Simulation summary

Zr₅TaZn₄ (space group P4/mmm, tetragonal); r2SCAN meta-GGA; electrons per atom (filled shells, Zr 4d): 3.4; band centre from the Fermi level (filled shells, Zr 4d): -1.63 eV; electrons per atom (filled shells, Ta 5d): 4.0; band centre from the Fermi level (filled shells, Ta 5d): -1.47 eV; electrons per atom (filled shells, Zn 3d): 9.9; band centre from the Fermi level (filled shells, Zn 3d): -7.21 eV
K₄La₃YS₈ (space group R3̄m, rhombohedral); HSE06 hybrid DFT; calculated band gap: 3.36 eV
PbFeO₃ (space group Pm3̄m, cubic); optB88-vdW; magnetic moment: 0.70 μB per atom
In (101)/ZnFe₂O₄ (111); r²SCAN+rVV10 with HSE06 band edges (remark: this method failed a lab check: a barrier's change between two metals on one substrate); electron barrier: 0.868 eV; hole barrier: 2.02 eV
scheelite-type BaMoO4 (space group I41/a); vdW-DF2; formation energy: -2.94 eV per atom; vs lab value: formation enthalpy = -373.8 kcal/mol (298 K)
SrAgP (space group P6̄m2, hexagonal); r2SCAN meta-GGA; states at the Fermi level: 0.099 per eV per atom
Pb(SeO3)2 (space group P21/c); r2SCAN meta-GGA; calculated band gap: 1.88 eV
GeSbS (space group Pnna, orthorhombic); r²SCAN+rVV10; highest phonon frequency: 399 cm-1; mean phonon frequency: 180 cm-1; Debye temperature of the mean phonon frequency: 345 K; widest phonon gap: 95 cm-1; zero point energy: 33.5 meV/atom; isochoric specific heat at 298 K: 0.304 J/(g K)